Computed values

* orthorhombic Rb2CuAuC4 (space group Pmmm): AM05 electron band mass 0.40 m_0
* Ba2ZnAsP (space group Pmmn): r2SCAN+rVV10 electron band mass 0.45 m_0
* orthorhombic SrZrSe3 (space group Pnma): GLLB-SC electron band mass 0.58 m_0
* triclinic NiIrSe6 (space group P-1): r2SCAN electron band mass 2.10 m_0